Computed values

- γ-Ti₃O₅: r²SCAN+U bulk modulus 190 GPa
- NaBa4Sb3O12 [Im-3m], (310) surface, ending in O (out of 3 O) over O, from the bulk band edges: HSE06 surface ionisation energy 6.36 eV
- PrCrTeO₆ [P-31c, trigonal]: r²SCAN+U (remark: 4f levels left out) hull distance 0.0 meV atom⁻¹, crystal density 5.81 g/cm3, net non-4f magnetic moment 0.00 μB per formula unit, ΔE_f with SOC -2.353 eV atom⁻¹
- Hf₂WTiO₈ [C222, orthorhombic]: optPBE-vdW atomic volume 13.3 A^3/atom
- Na₄IrO₄ [I4/m, tetragonal]: r2SCAN B_0 53 GPa
- Mg₂Pd₂Zn₃ [C2/m, monoclinic]: r2SCAN interband imaginary permittivity ε″ at 3 eV 11, interband imaginary permittivity ε″ at 5 eV 5.1
- La₇Al₈ThO₂₄ [R32, rhombohedral]: r2SCAN magnetization M 0.00 Bohr magnetons per atom
- Fe13O15 [P-1]: r²SCAN+U modulus of rigidity 66.8 GPa, Young's modulus E 175 GPa, Poisson's ratio σ 0.31, crystal density 5.43 g/cm3, bulk modulus under hydrostatic loading 153 GPa, universal anisotropy factor A_U 0.05
- AgMg₂InTe₄ [I-42m, tetragonal]: r²SCAN+rVV10 and r²SCAN Frohlich constant for electrons 0.351, binding energy of the electron polaron 9.2 meV, polaron mass for electrons 0.17 m0, Fröhlich coupling constant α for holes 0.786, binding energy of the hole polaron 21 meV, m_pol (holes) 0.98 m0
- Ni₁₃Pt₃ [Amm2, orthorhombic]: r2SCAN calculated energy band gap 0.00 eV
- CaCuP₂O₇ [P2₁/c, monoclinic]: r²SCAN and HSE06 high-frequency dielectric constant 2.83, lattice contribution to the static dielectric constant 4.82, index of refraction (n) 1.68, double refraction 0.059, sub-gap reflectivity R 0.065, optical polarizability 11.7 Å³ per formula unit
- amorphous Si76Ga24 oxide: r²SCAN+rVV10 (remark: a learned potential made the glass; this method failed its lab check; its conductivities tend to be low) AF thermal conductivity at 600 K 0.904 W/m·K
- Mg₂AlTaN₄ [Pmn2₁, orthorhombic]: r2SCAN (remark: signs depend on the cell's orientation) d15 coefficient 2.5 pC/N, d24 coefficient 2.4 pC/N, d31 coefficient 5.1 pC/N, d32 coefficient 6.1 pC/N, d33 coefficient -15.3 pC/N
- Fe3Rh5 [Cmmm]: r2SCAN ρλ along the worst axis 12.5 ×10⁻¹⁶ Ω m², current spin polarization 43 %
- AuGaTe₂ [P1, triclinic], biaxial ε_∥ = -0.5%, (001) plane: rVV10 (remark: without LO-TO splitting) highest Γ-point phonon frequency 219 1/cm
- La₅RhZn₂ [Pbam, orthorhombic]: r2SCAN N(E_F) 1.00 per eV per atom
- K₃NaBr₄ [Cmmm, orthorhombic]: r²SCAN+rVV10 hull distance 17 meV atom⁻¹, cohesive energy (E_coh) 3.15 eV atom⁻¹, crystal density 2.93 g/cm3
- La₂PdAgZn₄ [Amm2, orthorhombic]: r2SCAN width of the hyperbolic region 0.00 eV, interband ε_2 averaged over 800–2500 nm 40
- SrCa4Ir [Immm]: r2SCAN n(Ir 5d) per atom summed over filled states 8.7, centre of gravity of the occupied Ir 5d states with respect to the Fermi energy -2.18 eV
- Sc₆Co₅Rh [Cmmm, orthorhombic]: r2SCAN magnetization M 0.03 Bohr magnetons per atom
- B₂AsP [P-4m2, tetragonal], Se on the As site (SeAs), at the chemical potential limit most favorable to the defect: r²SCAN with HSE06 band edges (remark: further charges may be stable) formation energy with the Fermi level at midgap 1.39 eV
- Mg₂PdO₄ [Cmmm, orthorhombic]: r2SCAN stiffness matrix element C44 75.7 GPa, stiffness matrix element C55 64.6 GPa, stiffness matrix element C66 65.6 GPa
- SrAgZn2Al [Imm2]: r2SCAN n(Ag 4d) per atom summed over filled states 9.8, centre of gravity of the occupied Ag 4d states with respect to the Fermi energy -5.32 eV, n(Zn 3d) per atom summed over filled states 10, centre of gravity of the occupied Zn 3d states with respect to the Fermi energy -7.41 eV, n(Al 3p) per atom summed over filled states 3.1, centre of gravity of the occupied Al 3p states with respect to the Fermi energy -2.41 eV
- bixbyite In2O3 [Ia-3], C on O's site next to a vacancy of O: PBE0 (remark: C_O–v_O(+8) may not be converged; C_O–v_O(+6) may not be converged; the host may rearrange around C_O–v_O(+8)) transition level ε(+8/+6) measured from the VBM 1.16 eV